Computed values

compound & space group & theory & remark & result \\
\hline
Rb3K3Ag2O2 & P-4m2 & SevenNet-0 (machine-learned potential) & - & unit cell volume 332.2 Å³; number of formula units Z 1 \\
rhombohedral Pb$_{5}$STe$_{4}$ & #160 & GGA-PBE & - & cell volume V (hexagonal axes) 1327 Å³; number of atoms in the cell 30 \\
monoclinic Cu$_{4}$BeZnGe$_{2}$Se$_{6}$Te$_{2}$ & #6 & GGA-PBEsol & - & cell volume V (Z = 1) 351.5 Å³ \\
tetragonal TaNbRh$_{2}$ & #123 & r²SCAN & - & unit cell volume (4 atoms) 62.48 Å³ \\
monoclinic GaAl$_{3}$P$_{3}$As & #6 & HSE & - & cell volume 168.2 Å³; number of formula units Z 1 \\
CaCu3SnTc3O12 & P21/m & r2SCAN+U & - & conventional cell volume 429.2 Å³; number of atoms in the cell 40 \\
tetragonal LaSi$_{2}$NbO$_{8}$ & #119 & GGA-PBEsol & - & unit-cell volume 282.9 Å³; number of atoms in the cell 24; volume per atom 11.79 Å³ \\
hexagonal BaCdPb & #186 & r²SCAN & - & unit cell volume (6 atoms) 204.2 Å³; volume per atom 34.04 Å³ \\
cubic Mg$_{3}$CdS$_{4}$ & #215 & TM & - & volume of the conventional unit cell 184.0 Å³; number of atoms in the cell 8; volume per atom 23.00 Å³ \\
tetragonal ZnLi₂GeS₄ & I-42m & DFT-LDA & - & conventional cell volume 300.3 Å³; number of formula units Z 2; volume per atom 18.77 Å³ \\
monoclinic Sn$_{2}$Pb$_{2}$Si$_{4}$C$_{5}$Ge$_{3}$ & #6 & GGA-PBEsol & - & cell volume V 280.7 Å³; number of atoms in the cell 16 \\
tetragonal Sc$_{3}$Co$_{3}$Al$_{2}$Te & #129 & GGA-PBEsol & - & cell volume V 299.9 Å³; number of atoms in the cell 18; volume per atom 16.66 Å³ \\
rhombohedral ScAgS$_{2}$ & #166 & optB86b-vdW & - & unit cell volume (hexagonal axes, 12 atoms) 271.8 Å³ \\
Zn2PtO4 & Cm & BEEF-vdW & - & conventional cell volume 1319 Å³; number of formula units Z 16 \\
antiperovskite Co$_{3}$GaN & - & LAK & doubtful & unit cell volume 54.59 Å³; number of formula units Z 1 \\
monoclinic Eu$_{2}$W$_{3}$O$_{12}$ & #15 & r²SCAN & - & conventional cell volume (68 atoms) 950.6 Å³ \\
orthorhombic Ni$_{2}$GeSi & #31 & AM05 & - & volume of the conventional unit cell 98.98 Å³; number of formula units Z 2 \\
Nb3V5Ag & Imm2 & GGA-PBEsol & - & unit cell volume 270.0 Å³; number of atoms in the cell 18 \\
CsCl-type CsI & Pm-3m & r²SCAN & - & unit cell volume 98.21 Å³; number of atoms in the cell 2 \\
trigonal ZrW$_{3}$Al$_{2}$C$_{2}$ & #156 & r²SCAN & - & unit cell volume (8 atoms) 112.1 Å³ \\
rhombohedral Hg$_{5}$SeTe$_{4}$ & #160 & GGA-PBEsol & - & unit cell volume (hexagonal axes) 1004 Å³; number of atoms in the cell 30 \\
BaY3Ru & Pmma & r²SCAN & - & cell volume V 338.3 Å³; number of formula units Z 2 \\
tetragonal CaCdSn$_{2}$ & #123 & PET-OMat-S (machine-learned potential) & - & cell volume V 105.2 Å³; number of atoms in the cell 4 \\
monoclinic Li$_{4}$Ba$_{3}$Sn$_{8}$ & #12 & r²SCAN & - & volume of the conventional unit cell (Z = 2) 856.5 Å³ \\